Simulation summary

Calculations on Sb₂SiTe₄ (space group #166) with r2SCAN+rVV10 yield an average volume of antimony atoms by Bader partitioning of 25.7 Å³, an average volume of silicon atoms by Bader partitioning of 18.7 Å³ and an average volume of tellurium atoms by Bader partitioning of 35.5 Å³.
Calculations on AlNi₁₅Si₄ (space group #123) with DFT-r2SCAN yield an average volume of nickel atoms by Bader partitioning of 10.8 Å³, an average volume of aluminum atoms by Bader partitioning of 4.9 Å³ and an average volume of silicon atoms by Bader partitioning of 10.7 Å³.
Calculations on Ni₃Zn₂ (space group #166) with DFT-r2SCAN yield an average volume of nickel atoms by Bader partitioning of 11.6 Å³ and an average volume of zinc atoms by Bader partitioning of 10.9 Å³.
With DFT-r2SCAN, we obtain for Sc3MoRu4 (space group R-3m) an average volume of scandium atoms by Bader partitioning of 9.7 Å³, an average volume of molybdenum atoms by Bader partitioning of 14.7 Å³ and an average volume of ruthenium atoms by Bader partitioning of 20.7 Å³.
Calculations on BFeW (space group #189) with DFT-r2SCAN yield an average volume of tungsten atoms by Bader partitioning of 12.9 Å³, an average volume of iron atoms by Bader partitioning of 9.5 Å³ and an average volume of boron atoms by Bader partitioning of 8.9 Å³.
Calculations on Hf₅Nb (space group #189) with DFT-r2SCAN yield an average volume of hafnium atoms by Bader partitioning of 20.8 Å³ and an average volume of niobium atoms by Bader partitioning of 26.0 Å³.
With r2SCAN+rVV10, we obtain for AgBaS₄Ta (space group #11) an average volume of silver atoms by Bader partitioning of 20.5 Å³, an average volume of barium atoms by Bader partitioning of 27.1 Å³, an average volume of tantalum atoms by Bader partitioning of 13.7 Å³ and an average volume of sulfur atoms by Bader partitioning of 29.5 Å³.
Calculations on CaLa4Mg5 (space group P4/mmm) with DFT-r2SCAN yield an average volume of calcium atoms by Bader partitioning of 18.3 Å³, an average volume of lanthanum atoms by Bader partitioning of 33.1 Å³ and an average volume of magnesium atoms by Bader partitioning of 33.0 Å³.
Calculations on As₂Br₂Cs₅ (space group #64) with r2SCAN+rVV10 yield an average volume of cesium atoms by Bader partitioning of 40.6 Å³, an average volume of arsenic atoms by Bader partitioning of 44.1 Å³ and an average volume of bromine atoms by Bader partitioning of 46.2 Å³.
Calculations on CsHRb₂Te (space group #123) with r2SCAN+rVV10 yield an average volume of cesium atoms by Bader partitioning of 38.3 Å³, an average volume of rubidium atoms by Bader partitioning of 30.3 Å³, an average volume of hydrogen atoms by Bader partitioning of 14.8 Å³ and an average volume of tellurium atoms by Bader partitioning of 67.0 Å³.
Calculations on BrOTl (space group #59) with r2SCAN+rVV10 yield an average volume of thallium atoms by Bader partitioning of 17.9 Å³, an average volume of bromine atoms by Bader partitioning of 36.8 Å³ and an average volume of oxygen atoms by Bader partitioning of 13.8 Å³.
With DFT-r2SCAN, we obtain for CaSbO2Cl (space group Cmcm) an average volume of calcium atoms by Bader partitioning of 12.9 Å³, an average volume of antimony atoms by Bader partitioning of 17.9 Å³, an average volume of oxygen atoms by Bader partitioning of 13.5 Å³ and an average volume of chlorine atoms by Bader partitioning of 28.5 Å³.
Calculations on Ca₃In₃IrSn₂ (space group #189) with DFT-r2SCAN yield an average volume of calcium atoms by Bader partitioning of 14.7 Å³, an average volume of iridium atoms by Bader partitioning of 29.8 Å³, an average volume of indium atoms by Bader partitioning of 25.1 Å³ and an average volume of tin atoms by Bader partitioning of 38.1 Å³.
Calculations on RbC₄O₂N₂H₃S (space group #12) with DFT-r2SCAN yield an average volume of rubidium atoms by Bader partitioning of 28.3 Å³, an average volume of carbon atoms by Bader partitioning of 7.7 Å³, an average volume of oxygen atoms by Bader partitioning of 18.1 Å³, an average volume of nitrogen atoms by Bader partitioning of 14.1 Å³, an average volume of hydrogen atoms by Bader partitioning of 3.6 Å³ and an average volume of sulfur atoms by Bader partitioning of 33.9 Å³.
With DFT-r2SCAN, we obtain for Ir₃Mg₂Zr (space group #65) an average volume of magnesium atoms by Bader partitioning of 4.9 Å³, an average volume of zirconium atoms by Bader partitioning of 11.6 Å³ and an average volume of iridium atoms by Bader partitioning of 24.3 Å³.
With DFT-r2SCAN, we obtain for Nb2GeSiSb2 (space group P-4m2) an average volume of niobium atoms by Bader partitioning of 15.0 Å³, an average volume of germanium atoms by Bader partitioning of 17.6 Å³, an average volume of silicon atoms by Bader partitioning of 16.7 Å³ and an average volume of antimony atoms by Bader partitioning of 23.9 Å³.